Task: estimate the DFT-HSE06 result for KBa2SbO (space group P4/mmm).
Answer: unit cell volume 153.5 Å³ and number of atoms in the cell 5

Task: estimate the r2SCAN+U result for GdCrSO₆ (space group P3̄1c).
Answer: unit cell volume 197.3 Å³ and number of atoms in the cell 18

Task: estimate the DFT-PBEsol result for MgSnSb2 (space group I-42d).
Answer: unit cell volume (Z = 4) 549.5 Å³ and volume per atom 34.34 Å³

Q: What does DFT-HSE06 give for Cu₂HgGeSe₂S₂ (space group C2)?
A: The unit cell volume is 348.0 Å³ and the number of atoms in the cell is 16.

Q: What does PBEsol+D3 give for Mg (space group I4/mmm)?
A: The unit cell volume is 44.09 Å³ and the number of atoms in the cell is 2.

Q: What does DFT-PBEsol give for LuHOSe (space group P2₁/m)?
A: The unit cell volume is 123.8 Å³ and the number of atoms in the cell is 8.

Task: estimate the DFT-r2SCAN result for SrLa2Rh4As4 (space group Pmmm).
Answer: unit cell volume 225.6 Å³ and number of atoms in the cell 11

Task: estimate the PET-OMat-S (machine-learned potential) result for Sc₂CoNiZn₂ (space group Pmna).
Answer: unit cell volume 181.4 Å³ and number of atoms in the cell 12